Computed values

compound; space group; method; result
Ba2PbSnO6; P4/mmm; MACE-MPA-0 (machine-learned potential); volume of the unit cell (Z = 1) 155.5 Å³
LiCu3; Pm-3m; PET-OMat-S (machine-learned potential); "volume of the unit cell (4 atoms) 47.50 Å³; volume per atom 11.88 Å³"